Simulation summary

α-quartz GeO2 [P3121] | HSE | cell volume 126.7 Å³ | number of formula units Z 3 | volume per atom 14.08 Å³
Sn₅PbAs₆ [Cm, #8] | rVV10 | unit cell volume 710.3 Å³ | number of atoms in the cell 24
Cu₆TaO₈Cl [Fm-3m, #225] | r2SCAN+U+rVV10 | volume of the conventional unit cell (64 atoms) 753.3 Å³
NbAs [I4₁md, #109] | MACE-MPA-0 (machine-learned potential) | cell volume 139.6 Å³ | number of formula units Z 4
Li₂O [Fm-3m, #225] | r²SCAN | conventional cell volume 96.32 Å³ | number of atoms in the cell 12
siderite (FeCO3) [R-3c] | r2SCAN+D3 (remark: D3 may have made this false) | unit cell volume (hexagonal axes, Z = 6) 286.5 Å³
Sr2LaGaO [P4/mmm] | r2SCAN+rVV10 | unit cell volume 128.6 Å³ | number of atoms in the cell 5
IrTeCl [P2₁3, #198] | r2SCAN+D4 | unit cell volume 250.0 Å³ | number of formula units Z 4 | volume per atom 20.83 Å³
chalcopyrite CdSiSb₂ | GGA-PBEsol | volume of the unit cell (Z = 4) 477.7 Å³
NaNiPtSi3 [P-3m1] | r2SCAN+rVV10 | cell volume V 209.8 Å³ | number of atoms in the cell 12
Mn₅Fe₃Si₁₆ [P4/mmm, #123] | r²SCAN | volume of the conventional unit cell 302.4 Å³ | number of atoms in the cell 24
Fe [Fm-3m, #225] | GGA-PBE (remark: doubtful) | volume of the unit cell 41.37 Å³ | number of atoms in the cell 4